Within TASK, y-Y2Si2O7 (under biaxial strain of +1% in the (001) plane) is found to have a theoretical smallest valence-to-conduction band gap at the same k-point of 7.692 eV.
Within HSE06, AlGe2Sb (I-42d) (under biaxial strain of +1.6% in the (001) plane) is found to have a theoretical smallest valence-to-conduction band gap at the same k-point of 0.664 eV, a ΔE vs. the undeformed cell of 4.279 meV/atom and a mean in-plane normal stress in the tension-positive convention of 1.587 GPa.